[DFT-r2SCAN] La2SiO4(CN2) (P21/c): effective longitudinal optical phonon frequency = 51 meV
[r2SCAN+rVV10 and r2SCAN] Ba6 H1 O1 Rb2 Sb5 (I4/mcm, tetragonal): effective longitudinal optical phonon frequency = 19 meV
[DFT-r2SCAN] Cu1 Ho3 S7 Sn1 (P63, hexagonal): effective longitudinal optical phonon frequency = 32 meV
[DFT-r2SCAN] HoSF (P4/nmm): effective longitudinal optical phonon frequency = 43 meV
[DFT-r2SCAN] As1 Be1 P1 Si1 (I212121, orthorhombic): effective longitudinal optical phonon frequency = 60 meV